Calculated properties

Compound	Symmetry	Functional	Remark	Magnetic moment [μB per formula unit]
cubic Li₄InF₇	F-43m	DFT (r2SCAN)	-	0.00
tetragonal Sc₄Co₃Cu	P4/mmm	DFT (PBEsol)	-	0.19
monoclinic Al₃AsSeS₂	Pm	DFT (r2SCAN)	-	0.00
tetragonal Sr₂ZrVO₆	P4/mmm	DFT (r2SCAN)	another spin order may be lower	1.0
cubic Sm₃BiN	Pm-3m	DFT (r2SCAN)	4f moments left out	0.00
tetragonal Ca₂LaCd₂Ge₂O₈(AsO₄)	I4₁/acd	DFT (r2SCAN)	-	0.00
tetragonal Ca₉ReO₉	P4/nmm	DFT (r2SCAN)	-	0.00
Pd2Bi	C2/m	r2SCAN+rVV10	-	0.00